Simulation summary

r²SCAN run on Pt2Au19Cu14 (P-1), middle pair finished: minimum distance between the two platinum atoms = 4.131 angstrom